Calculated properties

With DFT-r2SCAN, we obtain for Sc2RhZn (Pmma) a 3d-projected local density of states at the Fermi level per eV per scandium atom of 0.63, a 4d-projected local density of states at the Fermi level per eV per rhodium atom of 0.29 and a 3d-projected local density of states at the Fermi level per eV per zinc atom of 0.016.

Calculations on 1T-NbTe2 with rVV10 yield a density of states N(E) averaged over approximately EF ± 0.4 eV of 0.640 states/eV per atom and a frequency of the highest optical mode at Γ in the computed cell of 243.8 cm-1.